Q: What does r²SCAN shifted to the HSE06 gap give for La3Ga5SnO14 [P321]?
A: The no(589 nm) is 1.91 and the refractive index along the c axis at 589 nm is 1.92.

Q: What does DFT (r2SCAN) give for the yttrium nickel silicide Y₂Ni₃Si₂ [No. 12]?
A: The 44 component of the elastic stiffness tensor in Voigt notation is 76.4 GPa, the 55 component of the elastic stiffness tensor in Voigt notation is 46.7 GPa, the 66 component of the elastic stiffness tensor in Voigt notation is 49.2 GPa, the 15 component of the elastic stiffness tensor in Voigt notation is -5.9 GPa, the 25 component of the elastic stiffness tensor in Voigt notation is -17.0 GPa and the 35 component of the elastic stiffness tensor in Voigt notation is 19.6 GPa.

Task: estimate the r²SCAN+U result for CaFeO₂I [No. 12].
Answer: principal component of the electric field gradient at the calcium site -3.08 ×10²¹ V/m², calcium electric field gradient (EFG) asymmetry parameter 0.21, Ca NQCC (absolute value) 3.04 MHz, highest Ca NQR frequency 0.649 MHz, principal component of the electric field gradient at the iron site -6.26 ×10²¹ V/m² and iron electric field gradient (EFG) asymmetry parameter 0.57

Q: What does DFT-PBEsol give for Li2BeSiSe4 [I-4]?
A: The bulk modulus B0 is 43 GPa.